DFT results

orthorhombic Ca2Ge
functional: r²SCAN+D3
formation energy: -0.75 eV/atom

ErOF (Pnma)
functional: DFT-r2SCAN
formation energy: -4.24 eV/atom

TiNb2Cd (#131)
functional: DFT-HSE06
formation energy: 0.15 eV/atom

Mg4Al3GaAs4O4 (#1)
functional: r²SCAN+D3(BJ)-ATM
remark: doubtful: it includes the strain energy of another functional's geometry
formation energy: -1.58 eV/atom